Calculated properties

| formula | case | theory | remark | ΔEf (charge state +2) [eV] | ΔEf (charge state +1) [eV] | ΔEf (charge state 0) [eV] | ΔEf (charge state -1) [eV] |
|---|---|---|---|---|---|---|---|
| glassy La0.4O0.6 | point defect Mn_La, mean over sites, Fermi level at the valence band's top, against δ-Mn and double hcp La | r²SCAN | the same calculation in HSE06 failed its lab check; a learned potential made the glass | 2.29 | 2.78 | 4.06 | 6.31 |